First-principles data

EuCo9Si2 [I41/amd]
functional: r2SCAN
energy above hull: 95 meV/atom
cohesive energy: 4.65 eV/atom
states at Fermi level: 0.88 per eV per atom
unenhanced Sommerfeld coefficient: 24.8 mJ/(mol K²)
density: 8.26 g/cm³

CuGeO3 (copper metagermanate) [P21/c, no. 14]
functional: r2SCAN
vibrational entropy (50 K): 4.0 J/(mol K)
vibrational entropy (100 K): 19.0 J/(mol K)
vibrational entropy (200 K): 55.0 J/(mol K)
vibrational entropy (298 K): 87.5 J/(mol K)
vibrational entropy (600 K): 160.5 J/(mol K)
vibrational entropy (1000 K): 220.5 J/(mol K)

HoGa2 (holmium digallide) [P6/mmm, no. 191]
functional: r2SCAN, harmonic, at constant volume
harmonic heat capacity at 298 K by r2SCAN: 71.4 J/(mol K)

Zr2TiNi4Sb4 [Pm, no. 6]
functional: r2SCAN
energy above hull: 134 meV/atom
cohesive energy: 4.64 eV/atom
states at Fermi level: 0.40 per eV per atom
unenhanced Sommerfeld coefficient: 10.2 mJ/(mol K²)
density: 7.87 g/cm³
formation energy with spin-orbit coupling: -0.561 eV/atom

HfIrSn, thin (110)-oriented layer, approx. thickness 9 Å, Ru instead of the outermost Ir
functional: PBEsol+DMFT
electronic heat capacity coefficient γ: 7.203 mJ/(mol K²)

Ni7PtSi8 [P-1, no. 2]
functional: r2SCAN, harmonic, at constant volume
harmonic heat capacity at 298 K by r2SCAN: 349 J/(mol K)

corundum-type Ti2O3 [R-3c], (11-20) surface, 7.6 Å film
functional: PBEsol+DMFT
electronic heat capacity coefficient γ: 3.235 mJ/(mol K²)

Au2Al(s)
functional: r2SCAN
volume change on forming from the elements: -3.06 %
heat of formation: -92.04 kJ/mol
energy above competing phases: -3.09 kJ/mol

IrNi2Pd3 [Amm2]
functional: PBEsol+DMFT
electronic heat capacity coefficient γ: 34.806 mJ/(mol K²)

Ba2Pd6GaBi [C2/m, no. 12]
functional: r2SCAN
energy above hull: 65 meV/atom
cohesive energy: 3.97 eV/atom
states at Fermi level: 0.46 per eV per atom
unenhanced Sommerfeld coefficient: 10.7 mJ/(mol K²)
density: 8.40 g/cm³
formation energy with spin-orbit coupling: -0.581 eV/atom

Ca3Ag5Ga6 [Immm, no. 71]
functional: r2SCAN
energy above hull: 81 meV/atom
cohesive energy: 2.99 eV/atom
states at Fermi level: 0.34 per eV per atom
unenhanced Sommerfeld coefficient: 11.3 mJ/(mol K²)
density: 6.37 g/cm³

Na2GeO3 (sodium metagermanate) [Cmc21, no. 36]
functional: r2SCAN
vibrational entropy (50 K): 7.8 J/(mol K)
vibrational entropy (100 K): 31.8 J/(mol K)
vibrational entropy (200 K): 85.2 J/(mol K)
vibrational entropy (298 K): 127.8 J/(mol K)
vibrational entropy (600 K): 219.0 J/(mol K)
vibrational entropy (1000 K): 291.6 J/(mol K)

In2AlN3 [Cmc21, no. 36]
functional: r2SCAN, quasi-harmonic to first order, at constant pressure, with the electrons' part, if any
heat capacity at constant pressure at 300 K by r2SCAN: 108.6 J/(mol K)

Ca2PdCu3As4 [P-4m2, no. 115]
functional: r2SCAN
energy above hull: 63 meV/atom
cohesive energy: 3.75 eV/atom
states at Fermi level: 0.37 per eV per atom
unenhanced Sommerfeld coefficient: 8.8 mJ/(mol K²)
density: 6.26 g/cm³

TiV2Re3 [P4/mmm, no. 123]
functional: r2SCAN
energy above hull: 0.0 meV/atom
cohesive energy: 6.57 eV/atom
states at Fermi level: 0.48 per eV per atom
unenhanced Sommerfeld coefficient: 6.72 mJ/(mol K²)
density: 13.83 g/cm³
formation energy with spin-orbit coupling: -0.440 eV/atom

θ-Al2Cu [I4/mcm, no. 140]
functional: PET-OMAD-S (machine-learned potential)
mean linear thermal expansion coefficient at 300 K: 17.74 10⁻⁶/K
mean Grüneisen parameter at 300 K: 2.040
heat capacity at constant pressure at 300 K: 71.31 J/(mol K)
entropy at 298.15 K: 87.21 J/(mol K)
measured: linear thermal expansion coefficient = 16.1 10⁻⁶/K, heat capacity = 73.56 J/(mol K) (290 to 373 K, mean over 17-100 C)